V-W-Mo compound VW$_{3}$Mo$_{6}$ in P2$_{1}$/m, no. 11 by r2SCAN → plasma frequency 6.99 eV, rms Fermi velocity 7.93 ×10⁵ m/s, resistivity times mean free path 8.31 ×10⁻¹⁶ Ω m², lowest plasma frequency 6.95 eV, highest plasma frequency 7.04 eV, resistivity times mean free path along best axis 7.79 ×10⁻¹⁶ Ω m²
Ag$_{3}$TaTe$_{3}$Se in R3m, no. 160 by r2SCAN's harmonic phonons → zero-point shift of the gap at a fixed lattice, with r2SCAN's phonons -26 meV, shift of the gap at 300 K at a fixed lattice, with r2SCAN's phonons -99 meV
TaTiNbW$_{4}$Cr in Cm, no. 8 by OFR2 → calculated band gap 0.00 eV
Cu$_{2}$CdSnSeTe$_{3}$ in Cm, no. 8, uniaxial strain ∥ [100]: -1% by MACE-MPA-0 (machine-learned potential) → volume 29.6 Å³/atom
trigonal BeF$_{2}$(10$\bar{1}$1) on cubic Mg$_{2}$Sn(110) by r2SCAN+rVV10 → work of separation 0.888 J/m², shortest distance across 2.00 Å, interface dipole 1.02 eV
TiPN3 in Amm2 by r2SCAN shifted to the HSE06 gap → refractive index at long wavelengths 2.46, electronic permittivity 6.03, refractive index at 589 nm 2.69, birefringence at long wavelengths 0.364, birefringence at 589 nm 0.549, onset of direct absorption at 1 per μm 2.34 eV
yttrium zinc selenide (Y$_{2}$ZnSe$_{4}$) in Fd$\bar{3}$m, no. 227, Zn antisite on the Se site by r2SCAN+rVV10 with HSE06 band edges → transition level above valence band (+2/+1) 1.00 eV, transition level below conduction band (+2/+1) 0.06 eV, transition level above valence band (+1/0) 1.04 eV, transition level below conduction band (+1/0) 0.01 eV
Li$_{2}$PO$_{2}$N in Cmc2$_{1}$, no. 36 by r2SCAN → electron density of states mass 0.59 m_e, effective density of conduction states at 300 K 1.1e+19 per cm³, distance to the next conduction band 0.99 eV, hole mass 11 m_e, hole density of states mass 15 m_e, effective density of valence states at 300 K 1.4e+21 per cm³
thorium nickel arsenide (ThNiAs) in I4$_{1}$md, no. 109 by r2SCAN → mean Bader basin volume (Th) 22.2 Å³, mean Bader basin volume (Ni) 15.6 Å³, mean Bader basin volume (As) 21.2 Å³
LuP₃O₉ in Cc by r2SCAN → field gradient Vzz (Lu) -6.73 ×10²¹ V/m², field gradient's asymmetry (Lu) 0.52, quadrupole coupling size (Lu) 568 MHz, highest NQR line (Lu) 118 MHz
Sc-Al-Sn compound Sc$_{5}$AlSn$_{3}$ in P6$_{3}$/mcm, no. 193, Sn-119 Mossbauer data by r2SCAN → isomer shift against CaSnO3 or SnO2 (Sn) 1.80 mm/s, quadrupole splitting (Sn) 0.83 mm/s, field gradient Vzz (Sn) 8.66 ×10²¹ V/m², field gradient's asymmetry (Sn) 1
double perovskite Ca$_{2}$GaNbO$_{6}$ by r2SCAN + SOC → valence spin splitting 0.00 meV, valence spin splitting coefficient α 0.00 eV Å, conduction spin splitting 0.00 meV, conduction spin splitting coefficient α 0.00 eV Å
AgHfO(PO$_{4}$) in C2/c, no. 15, at T = 300 K by r2SCAN → lattice thermal conductivity within one 100 nm grain (a) 1.3 W/(m K), lattice thermal conductivity within one 100 nm grain (b) 1.1 W/(m K), lattice thermal conductivity within one 100 nm grain (c) 2.0 W/(m K)
Ba2ZnSn in P21/m by r2SCAN → resistivity times mean free path along worst axis 346 ×10⁻¹⁶ Ω m²
Co-Pt-Zn compound CoPt$_{12}$Zn$_{3}$ in P4/mmm, no. 123 by r2SCAN → volume 14.7 Å³/atom
magnesium phosphide (MgP$_{2}$) in Cmce, no. 64, Te substitutional on P (4-fold site), 1 out of 24 by MACE-MPA-0 (machine-learned potential) → substitution energy 0.72 eV
V$_{2}$CSb in R$\bar{3}$m, no. 166 by r2SCAN (remark: The state that began with all its spins parallel has lost its moments, and lies 23 meV per spin above this order in r2SCAN, which is far less than parallel spins do in the model. So its spins don't follow the model, and none of these values can be relied on) → Neel temperature 423 K, mean field temperature 527 K, Curie Weiss temperature -333 K, magnon bandwidth 363 meV, fastest magnon speed 110 km/s
K$_{2}$Y(CO$_{3}$)(PO$_{4}$) in P2$_{1}$/m, no. 11 by r2SCAN → field gradient Vzz (C) 2.98 ×10²¹ V/m², field gradient's asymmetry (C) 0.37, field gradient Vzz (P) -1.02 ×10²¹ V/m², field gradient's asymmetry (P) 0.15
barium lanthanum copper selenide (BaLaCuSe$_{3}$) in Cmcm, no. 63 by r2SCAN+rVV10 → quadrupole coupling size (La) 13.8 MHz, highest NQR line (La) 2.91 MHz, field gradient Vzz (Cu) -1.53 ×10²¹ V/m², field gradient's asymmetry (Cu) 0.27, quadrupole coupling size (Cu) 8.15 MHz, highest NQR line (Cu) 4.13 MHz
CTe$_{2}$ in Cmce, no. 64 by rVV10 → lowest optical phonon at the zone centre (negative if imaginary) 30.16 cm⁻¹
iron americium iodide (FeAmI$_{6}$) in C2/m, no. 12 by r2SCAN+U+rVV10 → states at the Fermi level 0.51 per eV per atom
Er-Cu-Ga compound Er$_{2}$CuGa in P4/mmm, no. 123, (110) face by r2SCAN → surface energy 1.21 J/m2
sodium chromium selenide (NaCrSe$_{2}$) in R$\bar{3}$m, no. 166 by OFR2 → largest spin moment on one atom 3.032 μB; vs experimental value: ordered moment 2.36 μB (for Cr, powder neutron diffraction)
orthorhombic HfGe$_{2}$(021) on orthorhombic SiS$_{2}$(110) by r2SCAN+rVV10 → shortest distance across 2.90 Å, interface dipole 0.33 eV
BaY(PO$_{4}$)$_{2}$ in C2/m, no. 12 by r2SCAN → mean electron effective mass 1.80 m_e
Ni(N$_{2}$H$_{5}$)$_{2}$(SO$_{4}$)$_{2}$ in P$\bar{1}$, no. 2, (001) face, outermost layer H, subsurface H and 2 O, from the bulk band edges by HSE06 → surface ionization energy 6.94 eV
Pb$_{2}$TiO(SeO$_{3}$)$_{2}$ClF in P2$_{1}$, no. 4 by r2SCAN → largest shear thickness coupling k2 2.1 %, largest clamped film e31f 0.61 C/m², largest harvesting figure 1.8 GPa
calcium cadmium tin bromide (Ca$_{2}$CdSnBr$_{8}$) in P2/m, no. 10 by r2SCAN+rVV10 → calculated least direct gap 3.35 eV, calculated band gap with spin-orbit coupling 2.88 eV
Fe3CoPt6 in P21/m by r2SCAN → states at the Fermi level 0.51 per eV per atom
Ba$_{2}$LaSbO$_{6}$ in C2/m, no. 12, neutral missing Sb atom, μ_Sb at the Sb-rich limit by r2SCAN → formation energy 11.56 eV
InSb$_{2}$Se$_{3}$ in P$\bar{3}$m1, no. 164 by r2SCAN+rVV10 → interband ε2 (3 eV) 21, interband ε2 (5 eV) 5.8
cubic LiZnN(110)/tetragonal GeO$_{2}$(100) heterostructure by r2SCAN+rVV10 with HSE06 band edges → valence offset (film less substrate) 3.58 eV, conduction offset (film less substrate) 1.73 eV